Computed values

formula, symmetry, system, experiment, functional, remark, result
orthorhombic IrLaCa, #62, -, -, r²SCAN, -, λ_dip (reflectance) 650 nm; reflectivity at the dip 37 %
PuV4N4, I4/m, -, -, HSE, -, theoretical electronic band gap 0.00 eV
monoclinic Np2PbO8, #12, -, -, HSE, -, "theoretical direct band gap 2.20 eV; bandgap calculated with spin–orbit coupling (SOC) 1.80 eV; theoretical direct gap Eg,dir with spin-orbit coupling included 1.85 eV"
Sr3O(CO4), I4/mcm, interstitial H, -, HSE, -, (−1/+1) CTL above the VBM 3.90 eV; (−1/+1) CTL below the CBM 2.69 eV
cubic PtRuP, #216, -, -, SOGGA, without LO-TO splitting, highest phonon wavenumber at q = 0 (without LO–TO splitting) 338 cm^-1
gamma-CaCl2·4H2O, -, -, CaCl2(H2O)4 (P-1): density = 1.83 g/cm³ (298 K), r2SCAN+rVV10, -, energy above hull (E_hull) 19 meV per atom; cohesive energy (E_coh) 3.75 eV per atom; ρ_calc 1.67 g cm⁻³
beta-Sr2SiO4, P21/c, Al on Si's site, -, r2SCAN with HSE06 band edges, -, full width at half maximum of the emission band at 300 K for electron capture at charge 0 0.76 eV
Na2GeSiS4, Pmn21, -, -, r²SCAN, -, energy above hull (E_hull) 64 meV per atom; cohesive energy (E_coh) 3.73 eV per atom; ρ_calc 2.40 g cm⁻³
tetragonal Th2Ge, #140, -, -, r²SCAN, -, small-sphere absorption in water over the 400–700 nm range 12 μm²/μm³; small-sphere absorption in water over the 700–1350 nm range 3.6 μm²/μm³
rhombohedral InGdPo2, #166, -, -, r2SCAN+rVV10 shifted to the HSE06 gap, -, refractive index in the long-wavelength limit 3.62; ε∞ 13.1; 589 nm refractive index 4.64; long-wavelength birefringence 0.172; optical anisotropy Δn (589 nm) 0.030; direct-transition absorption onset at α = 1 × 10⁴ cm⁻¹ 1.00 eV
cubic ordered Hf0.25Zr0.75C, #221, in the unit cell of HfNb3C4, -, OFR2, -, electronic DOS in a window of about ±0.2 eV centered on the Fermi energy 0.129 states/eV per atom
melt-quenched amorphous (Al2O3)0.29(SrO)0.426(HfO2)0.284, -, -, -, r2SCAN+rVV10, a learned potential made the glass, Cahill–Pohl κ_min at 300 K 0.90 W/(m·K); Cahill-Pohl minimum thermal conductivity at high temperature 1.0 W/(m·K); longitudinal sound velocity 5.04 km/s; vT 2.71 km/s